Within HSE06, In₂GaP₂As [Cm] is found to have a cell volume V (Z = 2) of 296.0 Å³.